Task: estimate the DFT (r2SCAN) result for Fr2KCdF6 (Fm-3m).
Answer: absolute value of the spin moment μ_S at the Cd site (SOC included) 0.20 μB and total spin moment (SOC included) 1.00 μB per formula unit